When conduction electrons in In3CuP2S2 (space group No. 115) is calculated with HSE06 + spin-orbit coupling, the Seebeck coefficient at 300 K (doping 1e+18 per cm³) is -218 μV/K, the Seebeck coefficient at 300 K (doping 1e+19 per cm³) is -76 μV/K and the Seebeck coefficient at 300 K (doping 1e+20 per cm³) is -22 μV/K.